Zr2Ti3Co2 (C2/m, #12) was studied in DFT-r2SCAN, where its total magnetic moment equals 0.00 μB per formula unit.

PdGaF7 (P21/c, #14) was studied in r²SCAN+rVV10, where its total magnetic moment equals 0.00 μB per formula unit.

Within r²SCANh, Li3AlP2 (Cmce, #64) is found to have a total magnetic moment of 0.00 μB per formula unit.

Within DFT-r2SCAN, NiRhIO6 (P-31c, #163) is found to have a total magnetic moment of 0.00 μB per formula unit.

Within DFT-PBEsol, Cu2HfVO4 (P4/mmm, #123) (remark: another spin order may be lower) is found to have a total magnetic moment of 2.29 μB per formula unit.

Y5Ir4Sn (P4/mmm, #123) was studied in DFT-r2SCAN, where its total magnetic moment equals 0.07 μB per formula unit.

Within DFT-HSE06, K2CeCu2S4 (C2/m, #12) is found to have a total magnetic moment of 0.00 μB per formula unit.

Pt2SnO6 (Pm) was studied in DFT-r2SCAN, where its total magnetic moment equals 0.00 μB per formula unit.

Ba3Ag2 (R-3, #148) was studied in r²SCAN+rVV10 (remark: the magnetic order is undecided), where its total magnetic moment equals 0.3 μB per formula unit.

ZrTiCoSi2 (I-4m2, #119) was studied in DFT-r2SCAN (remark: another spin order may be lower), where its total magnetic moment equals 1.63 μB per formula unit.

Within DFT-r2SCAN, Ta4Si5As3 (P4mm, #99) is found to have a total magnetic moment of 0.00 μB per formula unit.

Na2CuCoF6 (P21/c, #14) was studied in DFT-r2SCAN, where its total magnetic moment equals 2.0 μB per formula unit.

Fe3NiO6 (Pc) was studied in PBE+U, where its total magnetic moment equals 0.00 μB per formula unit.

Within DFT-r2SCAN, sulvanite Cu3VS4 (P-43m, #215) is found to have a total magnetic moment of 0.00 μB per formula unit.

Within DFT-HSE06, MgB2C2 (Pnnm, #58) is found to have a total magnetic moment of 0.00 μB per formula unit.

Li6AcSb3 (Immm, #71) was studied in r²SCAN+rVV10, where its total magnetic moment equals 0.00 μB per formula unit.